Q: What does DFT (r2SCAN) give for OsTi₁₆C₈As₇ (P-6m2)?
A: The conventional cell volume is 423.4 Å³ and the number of formula units Z is 1.

Q: What does hybrid DFT (HSE06) give for InSc₂Mg (C2/m)?
A: The cell volume is 180.1 Å³ and the number of formula units Z is 2.

Q: What does MACE-MPA-0 (machine-learned potential) give for Cu₁₀Ni₃Co (C2)?
A: The volume of the conventional unit cell (28 atoms) is 326.6 Å³.

Task: estimate the DFT (r2SCAN) result for GaCo₄ (P-1).
Answer: unit cell volume (20 atoms) 228.0 Å³